First-principles data

DFT (r2SCAN) run on sodium copper oxide NaCuO (#139) finished: mean on-site force constant Φii of Na = 60 N/m, mean on-site force constant Φii of Cu = 194 N/m, mean on-site force constant Φii of O = 207 N/m
r²SCAN+rVV10 run on Sr3Ge2P4 (#14) finished: cV(298 K) = 0.389 J/(g K)
DFT (r2SCAN) run on ordered Zr0.5Ti0.5Si2 (#38) finished: density of states at the Fermi level = 0.19 per eV per atom
DFT (r2SCAN) run on Na5WSbSe2S6 (Pm) finished: V/N = 25.8 Å³/atom